Computed values

Within DFT (PBEsol), SiO2 (Fd-3m) is found to have a unit cell volume of 411.3 Å³ and a number of atoms in the cell of 24.

Within MACE-MPA-0 (machine-learned potential), Zn3CdSnSiO8 (R3m) is found to have a cell volume (hexagonal axes) of 491.3 Å³ and a number of formula units Z of 3.

Ta2RuCo3Ni2 (#65) was studied in DFT (PBEsol), where its volume of the conventional unit cell (Z = 2) equals 195.1 Å³.

Ga2Te3 (P21/c) was studied in DFT (r2SCAN), where its volume of the conventional unit cell equals 693.2 Å³ and its number of atoms in the cell equals 20.

Within DFT (r2SCAN), MgGeAs2 (#122) is found to have a volume of the conventional unit cell of 394.3 Å³, a number of formula units Z of 4 and a volume per atom of 24.64 Å³.

stannite Cu2BeSnS4 was studied in DFT (r2SCAN), where its unit cell volume (Z = 2) equals 293.0 Å³.

Within DFT (r2SCAN), Ba2AlSbO6 (#225) is found to have a cell volume (Z = 4) of 506.8 Å³.

Cd7Si (#123) was studied in DFT (PBEsol), where its unit cell volume (Z = 1) equals 163.8 Å³.

Within DFT (r2SCAN), filled skutterudite YbCo4P12 is found to have a unit cell volume (34 atoms) of 466.8 Å³ and a volume per atom of 13.73 Å³.

FeTaO4 (#109) was studied in DFT (PBE), where its unit cell volume equals 271.7 Å³ and its number of atoms in the cell equals 24.

GeSi5C6 (P3m1) was studied in DFT (PBE), where its unit cell volume (Z = 1) equals 129.3 Å³.

HgB2F6 (#15) was studied in r2SCAN+rVV10, where its conventional cell volume (Z = 4) equals 610.2 Å³.